{"formula": "Au2In2Sb", "sg": "P-3m1", "case": "-4.5% uniaxial strain along [11-20]", "xc": "DFT-HSE06", "lowest Γ-point phonon frequency excluding acoustic modes (imaginary reported as negative) [cm^-1]": 49.66}